{"compound": "LiTiNiAl", "space_group": "F-43m", "method": "DFT-r2SCAN", "total magnetic moment [μB per formula unit]": 0.00}
{"compound": "NiIr3", "space_group": "Pm-3m, #221", "method": "DFT-r2SCAN", "total magnetic moment [μB per formula unit]": 2.39}